DFT results

Formula & Space group & System & Method & Remark & Result \\
\hline
Ba$_3$SrTa$_2$O$_9$ & P-3m1 & - & r2SCAN & - & energy above the convex hull 0.0 meV per atom; E$_{coh}$ 6.57 eV per atom; calculated density 7.16 g/cm³; formation energy per atom including spin-orbit coupling -3.271 eV per atom \\
pyrite-type CdS$_2$ & - & point defect Cl$_{\mathrm{S}}$ & HSE06 & further charges may be stable & (0/+1) thermodynamic transition level above the valence band edge 0.22 eV; (0/+1) thermodynamic transition level below the conduction band edge 1.98 eV; (−1/0) thermodynamic transition level above the valence band edge 0.43 eV; (−1/0) thermodynamic transition level below the conduction band edge 1.77 eV \\
MgCd4Te5 & R3m & - & r2SCAN+rVV10 & - & second-order elastic constant C$_{11}$ 63.6 GPa; second-order elastic constant C$_{12}$ 32.6 GPa; second-order elastic constant C$_{13}$ 28.6 GPa; second-order elastic constant C$_{33}$ 66.8 GPa; second-order elastic constant C$_{44}$ 11.7 GPa; second-order elastic constant C$_{14}$ -5.3 GPa \\
EuCd(OH)2Cl2 & P3m1 & - & r2SCAN & - & N(E$_F$) 0.31 per eV per atom \\